formula	symmetry	theory	remark	total spin moment [μB/formula unit]
TiV₃O₈ (titanium vanadium oxide)	Pmmm	PBE	another spin order may be lower	3.0
W19S36	R3	r²SCAN+rVV10	-	0.00
Ca2Au3Bi	Pmm2	r2SCAN	-	0.00
EuSi₂O₂N₂	P1	r2SCAN	-	7.0
ThZnSi (thorium zinc silicide)	P6₃/mmc	r²SCAN+rVV10	-	0.00
TaMoS (tantalum molybdenum sulfide)	P4/nmm	r²SCAN+rVV10	-	0.00
intermetallic Y₄PdGa	C2/c	r2SCAN	-	0.54
BiGeSbSe₄	R3m	r²SCAN+rVV10	-	0.00
Pd₃B (palladium boride)	Pnma	r2SCAN	-	0.00
Ni2Si	Fm-3m	r2SCAN	-	0.00
BeGaAsI	I4̄m2	HSE06+D3	-	0.00
SbO(PO₄)	C2/c	r²SCAN+rVV10	-	0.00
CrSi₂ (chromium silicide)	I4/mmm	r2SCAN	-	0.00
Cu₃Mn₂O₄F₂	C2/m	r²SCAN+rVV10	-	7.00
NbS (niobium sulfide)	P6₃mc	PBE	-	0.00
tetragonal double perovskite Ba₂HoTaO₆	-	r2SCAN	4f moments left out	0.00